When VMo5Cr4 (P4/mmm) is calculated with DFT-r2SCAN, the total magnetic moment is 1.01 μB/formula unit.

We ran r2SCAN+D4 on ScGaS3 (P-3m1) and found that its total magnetic moment is 0.00 μB/formula unit.

We ran DFT (LDA) on Ni2Li (P-3m1) (remark: doubtful; another spin order may be lower) and found that its total magnetic moment is 0.67 μB/formula unit.

When Hf3Co3Ga3H2 (P-62m) is calculated with DFT-r2SCAN, the total magnetic moment is 0.71 μB/formula unit.

When MgMn3Mo4O16 (P2) is calculated with r2SCAN+U, the total magnetic moment is 5.00 μB/formula unit.

When Sr2Bi2O3S2 (C2) is calculated with DFT-r2SCAN, the total magnetic moment is 0.00 μB/formula unit.

When LiTa3Si6N12 (P63/mcm) is calculated with DFT-r2SCAN, the total magnetic moment is 0.00 μB/formula unit.

We ran DFT-PBEsol on MnFe2PtCo2 (Cmmm) (remark: doubtful: the cells may differ in a second way, such as a distortion that only some of them made, so their differences needn't come from the stated change; another spin order may be lower) and found that its total magnetic moment is 13.03 μB/formula unit.

We ran B3LYP on TiO2 (C2/m) and found that its total magnetic moment is 0.00 μB/formula unit.

We ran DFT (LDA) on Fe7Ru (Im-3m) (remark: another spin order may be lower) and found that its total magnetic moment is 15.99 μB/formula unit.